Calculated properties

When barium metatantalate (C2/m, no. 12) is calculated with r²SCAN+D3(BJ)-ATM, the unit cell volume is 279.8 Å³ and the number of atoms in the cell is 18.